First-principles data

| Crystal | Symmetry | Method | Result |
|---|---|---|---|
| Ca24Ru5ReO36 | P-3 | r²SCAN | unit cell volume (66 atoms) 840.2 Å³ |
| hexagonal ScAgO2 | P63/mmc, No. 194 | r²SCAN | unit cell volume (Z = 2) 110.2 Å³ |
| hexagonal AgSrAs | P-6m2, No. 187 | revTPSS | unit cell volume 75.03 Å³; number of formula units Z 1; volume per atom 25.01 Å³ |
| rhombohedral TiC2O6 | R-3, No. 148 | r2SCAN+rVV10 | unit cell volume (hexagonal axes) 298.4 Å³; number of atoms in the cell 27 |
| orthorhombic AlGaCdSc | Pmmm, No. 47 | SevenNet-l3i5 (machine-learned potential) | unit cell volume (4 atoms) 75.21 Å³ |
| TaB | Fm-3m | RPBE | unit cell volume 98.72 Å³; number of atoms in the cell 8 |
| RaEuFe2O5 | I4/mmm | r2SCAN+U | unit cell volume (Z = 4) 485.3 Å³; volume per atom 13.48 Å³ |
| monoclinic TiZrTe4 | P2/m, No. 10 | r2SCAN+D3(BJ) | unit cell volume (6 atoms) 172.9 Å³; volume per atom 28.82 Å³ |
| trigonal Pd3P2S8 | P-3m1, No. 164 | PBE+D3(BJ) | unit cell volume (Z = 1) 289.7 Å³; volume per atom 22.29 Å³ |
| monoclinic SnSi11 | C2, No. 5 | DFT-LDA | unit cell volume (Z = 2) 493.6 Å³ |
| CaNb2In4 | I4/mmm | r²SCAN | unit cell volume (14 atoms) 312.0 Å³ |
| monoclinic AlGaInSb3 | Cc, No. 9 | r2SCAN+D4 | unit cell volume (Z = 4) 735.8 Å³ |
| orthorhombic VO | Cmcm, No. 63 | r²SCAN | unit cell volume (Z = 4) 77.44 Å³ |
| monoclinic ZrHf2Se6 | Cm, No. 8 | PET-MAD-S 1.6 (machine-learned potential) | unit cell volume 460.2 Å³; number of atoms in the cell 18 |
| trigonal InTiHfN | P-3m1, No. 164 | r2SCAN+D3(BJ)-ATM | unit cell volume (Z = 2) 123.5 Å³; volume per atom 15.44 Å³ |
| tetragonal NbLaO4 | P-4m2, No. 115 | GGA-PBE | unit cell volume (Z = 1) 77.66 Å³; volume per atom 12.94 Å³ |
| monoclinic IrCaSr2Se6 | P21/c, No. 14 | MACE-MPA-0 (machine-learned potential) | unit cell volume 541.5 Å³; number of formula units Z 2 |
| orthorhombic W5NbTa3 | Imm2, No. 44 | PET-OMat-S (machine-learned potential) | unit cell volume (Z = 2) 305.9 Å³ |
| rock-salt CdTe | Fm-3m | GGA-PBEsol | unit cell volume 216.3 Å³; number of atoms in the cell 8 |
| rhombohedral RuSn16Ca15O48 | R3, No. 146 | B3LYP | unit cell volume (hexagonal axes) 3295 Å³; number of atoms in the cell 240; volume per atom 13.73 Å³ |
| Sc8CoIr | P-1 | vdW-DF3-opt1 | unit cell volume 202.9 Å³; number of atoms in the cell 10 |
| monoclinic CoTe3 | P21/c, No. 14 | r²SCAN | unit cell volume (Z = 4) 394.2 Å³ |
| cubic AlIr2Nb | Fm-3m, No. 225 | GGA-PBEsol | unit cell volume 240.7 Å³; number of formula units Z 4 |
| rhombohedral Mg7Sc3N2 | R-3m, No. 166 | r²SCAN | unit cell volume (hexagonal axes) 1374 Å³; number of atoms in the cell 72 |